{"formula": "ScV₄N₅", "sg": "P4/mmm", "xc": "SevenNet-0 (machine-learned potential)", "cell volume V (10 atoms) [Å³]": 153.7, "volume per atom [Å³]": 15.37}